r2SCAN+U shifted to the HSE06 gap run on monoclinic Ga2VMoO6 (C2/c) finished: calculated onset energy in excess of the band gap E_g = 0.08 eV, direct optical absorption onset E_onset at 10 μm⁻¹ = 2.75 eV, 589 nm absorption coefficient due to k-conserving transitions = 0.00 per μm, maximum theoretical PV efficiency for a 0.5-micrometer-thick absorber (direct absorption only) = 12.3 %
r2SCAN shifted to the HSE06 gap+SOC run on RbKPtC2 (P3m1) finished: calculated onset energy in excess of the band gap E_g = 0.01 eV, maximum theoretical PV efficiency for a 0.5-micrometer-thick absorber (direct absorption only) = 32.8 %
r2SCAN+rVV10 shifted to the HSE06 gap run on orthorhombic C2H2Cl2Cu2N3 (Pnna) finished: calculated onset energy in excess of the band gap E_g = 0.06 eV, direct optical absorption onset E_onset at 10 μm⁻¹ = 1.73 eV, maximum theoretical PV efficiency for a 0.5-micrometer-thick absorber (direct absorption only) = 26.6 %
r2SCAN shifted to the HSE06 gap run on orthorhombic TlCuZrSeS2 (Cmcm) finished: calculated onset energy in excess of the band gap E_g = 0.19 eV, direct optical absorption onset E_onset at 10 μm⁻¹ = 2.50 eV, 589 nm absorption coefficient due to k-conserving transitions = 6.7 per μm, maximum theoretical PV efficiency for a 0.5-micrometer-thick absorber (direct absorption only) = 26.8 %
r2SCAN+rVV10 shifted to the HSE06 gap run on NaCuUTe3 (Cmcm) finished: calculated onset energy in excess of the band gap E_g = 0.40 eV, direct optical absorption onset E_onset at 10 μm⁻¹ = 2.07 eV, 589 nm absorption coefficient due to k-conserving transitions = 15 per μm, maximum theoretical PV efficiency for a 0.5-micrometer-thick absorber (direct absorption only) = 19.3 %
r2SCAN+rVV10 shifted to the HSE06 gap run on monoclinic K2Pa2NpSe6 (C2/m) finished: calculated onset energy in excess of the band gap E_g = 0.06 eV, direct optical absorption onset E_onset at 10 μm⁻¹ = 0.67 eV, 589 nm absorption coefficient due to k-conserving transitions = 10 per μm, maximum theoretical PV efficiency for a 0.5-micrometer-thick absorber (direct absorption only) = 6.1 %
r2SCAN+rVV10 shifted to the HSE06 gap run on trigonal Sb3SeBr7 (P3m1) finished: calculated onset energy in excess of the band gap E_g = 0.31 eV, direct optical absorption onset E_onset at 10 μm⁻¹ = 2.81 eV, 589 nm absorption coefficient due to k-conserving transitions = 0.00 per μm, maximum theoretical PV efficiency for a 0.5-micrometer-thick absorber (direct absorption only) = 8.8 %
r2SCAN+U+rVV10 shifted to the HSE06 gap run on triclinic InCrSn2Cl8 (P-1) finished: calculated onset energy in excess of the band gap E_g = 0.18 eV, direct optical absorption onset E_onset at 10 μm⁻¹ = 4.31 eV, 589 nm absorption coefficient due to k-conserving transitions = 0.00 per μm, maximum theoretical PV efficiency for a 0.5-micrometer-thick absorber (direct absorption only) = 5.9 %
r2SCAN+rVV10 shifted to the HSE06 gap run on monoclinic NaTl2PaBr8 (P2/m) finished: calculated onset energy in excess of the band gap E_g = 0.26 eV, direct optical absorption onset E_onset at 10 μm⁻¹ = 2.76 eV, 589 nm absorption coefficient due to k-conserving transitions = 0.22 per μm, maximum theoretical PV efficiency for a 0.5-micrometer-thick absorber (direct absorption only) = 16.0 %
r2SCAN+rVV10 shifted to the HSE06 gap run on FrGdPo2 (R-3m) finished: calculated onset energy in excess of the band gap E_g = 0.32 eV, direct optical absorption onset E_onset at 10 μm⁻¹ = 2.45 eV, 589 nm absorption coefficient due to k-conserving transitions = 2.1 per μm, maximum theoretical PV efficiency for a 0.5-micrometer-thick absorber (direct absorption only) = 20.5 %
r2SCAN shifted to the HSE06 gap run on triclinic Li5Nb6O18 (P1) finished: calculated onset energy in excess of the band gap E_g = 0.09 eV, direct optical absorption onset E_onset at 10 μm⁻¹ = 5.33 eV, 589 nm absorption coefficient due to k-conserving transitions = 0.00 per μm, maximum theoretical PV efficiency for a 0.5-micrometer-thick absorber (direct absorption only) = 14.3 %
r2SCAN+U shifted to the HSE06 gap run on trigonal BaMnIrO6 (P312) finished: calculated onset energy in excess of the band gap E_g = 0.29 eV, direct optical absorption onset E_onset at 10 μm⁻¹ = 2.62 eV, 589 nm absorption coefficient due to k-conserving transitions = 1.9 per μm, maximum theoretical PV efficiency for a 0.5-micrometer-thick absorber (direct absorption only) = 16.4 %
r2SCAN+rVV10 shifted to the HSE06 gap run on trigonal CaAg2Te2 (P-3m1) finished: calculated onset energy in excess of the band gap E_g = 0.13 eV, direct optical absorption onset E_onset at 10 μm⁻¹ = 2.93 eV, 589 nm absorption coefficient due to k-conserving transitions = 2.9 per μm, maximum theoretical PV efficiency for a 0.5-micrometer-thick absorber (direct absorption only) = 23.0 %
r2SCAN+rVV10 shifted to the HSE06 gap run on rhombohedral UHBr2 (R3m) finished: calculated onset energy in excess of the band gap E_g = 0.03 eV, direct optical absorption onset E_onset at 10 μm⁻¹ = 2.46 eV, 589 nm absorption coefficient due to k-conserving transitions = 0.00 per μm, maximum theoretical PV efficiency for a 0.5-micrometer-thick absorber (direct absorption only) = 17.2 %
r2SCAN+U shifted to the HSE06 gap run on triclinic FeTi5(PO4)6 (P1) finished: calculated onset energy in excess of the band gap E_g = 0.00 eV, direct optical absorption onset E_onset at 10 μm⁻¹ = 1.32 eV, 589 nm absorption coefficient due to k-conserving transitions = 2.1 per μm, maximum theoretical PV efficiency for a 0.5-micrometer-thick absorber (direct absorption only) = 23.0 %
r2SCAN+rVV10 shifted to the HSE06 gap run on orthorhombic Zr6CI14 (Cmce) finished: calculated onset energy in excess of the band gap E_g = 0.18 eV, direct optical absorption onset E_onset at 10 μm⁻¹ = 1.67 eV, 589 nm absorption coefficient due to k-conserving transitions = 12 per μm, maximum theoretical PV efficiency for a 0.5-micrometer-thick absorber (direct absorption only) = 25.7 %
r2SCAN+rVV10 shifted to the HSE06 gap run on monoclinic TlAuPSe2S (C2/m) finished: calculated onset energy in excess of the band gap E_g = 0.51 eV, direct optical absorption onset E_onset at 10 μm⁻¹ = 2.97 eV, 589 nm absorption coefficient due to k-conserving transitions = 0.020 per μm, maximum theoretical PV efficiency for a 0.5-micrometer-thick absorber (direct absorption only) = 11.9 %
r2SCAN shifted to the HSE06 gap run on rhombohedral KSr3RhO6 (R-3c) finished: calculated onset energy in excess of the band gap E_g = 0.07 eV, direct optical absorption onset E_onset at 10 μm⁻¹ = 1.53 eV, 589 nm absorption coefficient due to k-conserving transitions = 7.4 per μm, maximum theoretical PV efficiency for a 0.5-micrometer-thick absorber (direct absorption only) = 29.1 %
r2SCAN+rVV10 shifted to the HSE06 gap run on GeSb2Te4 (R3m) finished: calculated onset energy in excess of the band gap E_g = 0.04 eV, direct optical absorption onset E_onset at 10 μm⁻¹ = 0.70 eV, 589 nm absorption coefficient due to k-conserving transitions = 110 per μm, maximum theoretical PV efficiency for a 0.5-micrometer-thick absorber (direct absorption only) = 9.7 %
r2SCAN shifted to the HSE06 gap run on triclinic Bi4Ru2O11 (P-1) finished: calculated onset energy in excess of the band gap E_g = 0.09 eV, direct optical absorption onset E_onset at 10 μm⁻¹ = 1.89 eV, 589 nm absorption coefficient due to k-conserving transitions = 16 per μm, maximum theoretical PV efficiency for a 0.5-micrometer-thick absorber (direct absorption only) = 29.4 %
r2SCAN+rVV10 shifted to the HSE06 gap run on monoclinic K2NaRuCl6 (C2/m) finished: calculated onset energy in excess of the band gap E_g = 0.21 eV, direct optical absorption onset E_onset at 10 μm⁻¹ = 4.18 eV, 589 nm absorption coefficient due to k-conserving transitions = 0.92 per μm, maximum theoretical PV efficiency for a 0.5-micrometer-thick absorber (direct absorption only) = 8.4 %
r2SCAN+rVV10 shifted to the HSE06 gap run on monoclinic C12H10CuN2O6 (Cc) finished: calculated onset energy in excess of the band gap E_g = 0.72 eV, direct optical absorption onset E_onset at 10 μm⁻¹ = 3.39 eV, 589 nm absorption coefficient due to k-conserving transitions = 0.00 per μm, maximum theoretical PV efficiency for a 0.5-micrometer-thick absorber (direct absorption only) = 3.3 %
r2SCAN shifted to the HSE06 gap+SOC run on Tl4TeBr2 (I-42d) finished: calculated onset energy in excess of the band gap E_g = 0.30 eV, direct optical absorption onset E_onset at 10 μm⁻¹ = 2.07 eV, 589 nm absorption coefficient due to k-conserving transitions = 11 per μm, maximum theoretical PV efficiency for a 0.5-micrometer-thick absorber (direct absorption only) = 24.6 %
r2SCAN+rVV10 shifted to the HSE06 gap run on orthorhombic BaPdS2 (Cmcm) finished: calculated onset energy in excess of the band gap E_g = 0.68 eV, direct optical absorption onset E_onset at 10 μm⁻¹ = 2.64 eV, 589 nm absorption coefficient due to k-conserving transitions = 2.0 per μm, maximum theoretical PV efficiency for a 0.5-micrometer-thick absorber (direct absorption only) = 17.7 %
r2SCAN+rVV10 shifted to the HSE06 gap run on trigonal IrSF (P3m1) finished: calculated onset energy in excess of the band gap E_g = 0.94 eV, direct optical absorption onset E_onset at 10 μm⁻¹ = 3.28 eV, 589 nm absorption coefficient due to k-conserving transitions = 0.00 per μm, maximum theoretical PV efficiency for a 0.5-micrometer-thick absorber (direct absorption only) = 2.0 %
r2SCAN shifted to the HSE06 gap+SOC run on WMo2Se6 (P3m1) finished: calculated onset energy in excess of the band gap E_g = 0.29 eV, direct optical absorption onset E_onset at 10 μm⁻¹ = 2.07 eV, 589 nm absorption coefficient due to k-conserving transitions = 11 per μm, maximum theoretical PV efficiency for a 0.5-micrometer-thick absorber (direct absorption only) = 23.6 %
r2SCAN+U shifted to the HSE06 gap run on triclinic BaCr2PaO8 (P-1) finished: calculated onset energy in excess of the band gap E_g = 0.06 eV, direct optical absorption onset E_onset at 10 μm⁻¹ = 2.38 eV, 589 nm absorption coefficient due to k-conserving transitions = 0.00 per μm, maximum theoretical PV efficiency for a 0.5-micrometer-thick absorber (direct absorption only) = 14.4 %
r2SCAN shifted to the HSE06 gap+SOC run on rhombohedral AgBiS2 (silver bismuth sulfide) (R-3m) finished: calculated onset energy in excess of the band gap E_g = 0.68 eV, direct optical absorption onset E_onset at 10 μm⁻¹ = 1.64 eV, 589 nm absorption coefficient due to k-conserving transitions = 34 per μm, maximum theoretical PV efficiency for a 0.5-micrometer-thick absorber (direct absorption only) = 12.6 %
r2SCAN+U shifted to the HSE06 gap run on triclinic Zn7Mo6O24 (P-1) finished: calculated onset energy in excess of the band gap E_g = 0.06 eV, direct optical absorption onset E_onset at 10 μm⁻¹ = 4.44 eV, 589 nm absorption coefficient due to k-conserving transitions = 1.6 per μm, maximum theoretical PV efficiency for a 0.5-micrometer-thick absorber (direct absorption only) = 17.0 %
r2SCAN+rVV10 shifted to the HSE06 gap run on triclinic C12H9BrN2 (P-1) finished: calculated onset energy in excess of the band gap E_g = 0.00 eV, direct optical absorption onset E_onset at 10 μm⁻¹ = 2.17 eV, maximum theoretical PV efficiency for a 0.5-micrometer-thick absorber (direct absorption only) = 21.1 %
r2SCAN+rVV10 shifted to the HSE06 gap run on trigonal KZnRuCl6 (P312) finished: calculated onset energy in excess of the band gap E_g = 0.03 eV, direct optical absorption onset E_onset at 10 μm⁻¹ = 2.29 eV, 589 nm absorption coefficient due to k-conserving transitions = 2.3 per μm, maximum theoretical PV efficiency for a 0.5-micrometer-thick absorber (direct absorption only) = 11.9 %
r2SCAN+U+rVV10 shifted to the HSE06 gap run on CoPuBr6 (C2/m) finished: calculated onset energy in excess of the band gap E_g = 0.10 eV, direct optical absorption onset E_onset at 10 μm⁻¹ = 2.56 eV, 589 nm absorption coefficient due to k-conserving transitions = 0.81 per μm, maximum theoretical PV efficiency for a 0.5-micrometer-thick absorber (direct absorption only) = 17.0 %